Simulation summary

Pr2AlSb4 (P-4m2) was studied in r2SCAN+rVV10, where its volumetric mass density equals 6.57 g/cm^3 and its N(E_F) equals 0.252 per eV per atom.
tetragonal Bi3O2SCl3 (P4mm, tetragonal) was studied in r2SCAN+rVV10, where its volumetric mass density equals 6.69 g/cm^3, its decomposition energy (negative if stable) equals 66 meV per atom and its cohesion energy equals 3.48 eV per atom.
Mg2TiO4 (Pbam) was studied in DFT-r2SCAN, where its volumetric mass density equals 3.74 g/cm^3, its decomposition energy (negative if stable) equals 67 meV per atom and its cohesion energy equals 5.88 eV per atom. In the lab, Mg2TiO4 (cubic, Fd-3m) shows a density of 3520 kg/m³.
Within DFT-r2SCAN, monoclinic KFeAs2 (Cm, monoclinic) is found to have a volumetric mass density of 4.19 g/cm^3, a cohesion energy of 3.18 eV per atom and a N(E_F) of 0.21 per eV per atom.
Within DFT-r2SCAN, Li4GeS4 (P42/nmc) is found to have a volumetric mass density of 2.13 g/cm^3 and a cohesion energy of 3.66 eV per atom. Experimentally, Li4GeS4 (orthorhombic, Pnma) has a density of 2.248 g/cm³ (X-ray density).
Within DFT-PBE, Mn2Fe7Pt3Si8 (P4/mmm) is found to have a volumetric mass density of 9.12 g/cm^3, a decomposition energy (negative if stable) of 73 meV per atom, a cohesion energy of 5.21 eV per atom and a N(E_F) of 0.20 per eV per atom.
B2 RuAl (Pm-3m) (+2.4% biaxial strain in the (001) plane) was studied in DFT-PBEsol, where its volumetric mass density equals 7.864 g/cm^3, its average distance from each atom to its closest neighbor equals 2.600 Å, its minimum first-shell distance around Al equals 2.600 Å, its distance from Al to its farthest first-shell neighbor equals 2.600 Å and its perpendicular strain ε_⊥ along the (001) normal equals -2.200 %. Experiment gives unstrained RuAl (CsCl type (B2), Pm-3m) a density of 7.87 g/cm³ (theoretical density).
Within r2SCAN+rVV10, orthorhombic Rb3BN2 (Pnnm, orthorhombic) is found to have a volumetric mass density of 3.87 g/cm^3 and a cohesion energy of 3.60 eV per atom.
rhombohedral Mg5Al4Pb3C4 (R-3m, rhombohedral) (without spin polarization) was studied in r2SCAN+rVV10, where its volumetric mass density equals 5.68 g/cm^3, its cohesion energy equals 4.14 eV per atom and its N(E_F) equals 0.072 per eV per atom.
rhombohedral Li2HCl (R-3m, rhombohedral) was studied in DFT-r2SCAN, where its volumetric mass density equals 1.59 g/cm^3, its decomposition energy (negative if stable) equals 99 meV per atom and its cohesion energy equals 2.87 eV per atom.
Within DFT-r2SCAN, B3 AlP is found to have a volumetric mass density of 2.34 g/cm^3, a decomposition energy (negative if stable) of -587 meV per atom and a cohesion energy of 4.23 eV per atom. When AlP (F-43m) is measured, the density is 2.4 g/cm³ (cubic, 300 K) and the cohesive energy is 4.21 eV per atom (zincblende).
Ba3GaSn5H (P3m1) was studied in DFT-r2SCAN, where its volumetric mass density equals 5.71 g/cm^3, its decomposition energy (negative if stable) equals 8 meV per atom and its N(E_F) equals 0.04 per eV per atom.
Within r2SCAN+U, orthorhombic TlTiF5 (I212121, orthorhombic) is found to have a volumetric mass density of 5.06 g/cm^3.
Within DFT (LDA), hexagonal YPd2Ga3 (P6/mmm, hexagonal) is found to have a volumetric mass density of 8.59 g/cm^3 and a N(E_F) of 0.33 per eV per atom.
Ir2Zn2In (I4/mmm) was studied in DFT-r2SCAN, where its volumetric mass density equals 14.11 g/cm^3, its cohesion energy equals 4.15 eV per atom and its N(E_F) equals 0.17 per eV per atom.
Within DFT-PBEsol, cubic LiCaF3 (Pm-3m, cubic) is found to have a volumetric mass density of 3.427 g/cm^3, an average distance from each atom to its closest neighbor of 2.000 Å, a lattice parameter along the a axis of 3.694 Å and an avg. NN distance at the Ca site (12 neighbors) of 2.612 Å.
Na2MnO3 (Fddd) was studied in r2SCAN+U, where its volumetric mass density equals 4.05 g/cm^3 and its decomposition energy (negative if stable) equals 13 meV per atom.
Within DFT-r2SCAN, orthorhombic Ti8Rh3B6 (Cmmm, orthorhombic) is found to have a volumetric mass density of 6.35 g/cm^3, a decomposition energy (negative if stable) of 20 meV per atom, a cohesion energy of 6.25 eV per atom and a N(E_F) of 0.48 per eV per atom.
Within DFT-r2SCAN, calcite-type AlBO3 is found to have a volumetric mass density of 3.60 g/cm^3, a decomposition energy (negative if stable) of 1 meV per atom and a cohesion energy of 6.62 eV per atom.
rhombohedral KPt2Te3 (R-3m, rhombohedral) was studied in DFT-PBE, where its volumetric mass density equals 7.12 g/cm^3, its decomposition energy (negative if stable) equals -38 meV per atom and its cohesion energy equals 3.79 eV per atom.
monoclinic BaPTe3 (P21/c, monoclinic) was studied in r2SCAN+rVV10, where its volumetric mass density equals 5.23 g/cm^3, its decomposition energy (negative if stable) equals 16 meV per atom and its cohesion energy equals 3.52 eV per atom.
Within DFT-r2SCAN, NbO2F (P4/mmm) is found to have a volumetric mass density of 3.94 g/cm^3 and a cohesion energy of 6.19 eV per atom. Measurements on NbO2F (Pm-3m) find a density of 4 g/cm³.
rhombohedral TiSnF6 (R-3, rhombohedral) was studied in r2SCAN+rVV10, where its volumetric mass density equals 3.96 g/cm^3 and its cohesion energy equals 4.91 eV per atom.
Within r2SCAN+rVV10, cubic Rb2InAsCl6 (Fm-3m, cubic) is found to have a volumetric mass density of 3.18 g/cm^3, a decomposition energy (negative if stable) of 210 meV per atom and a cohesion energy of 3.00 eV per atom.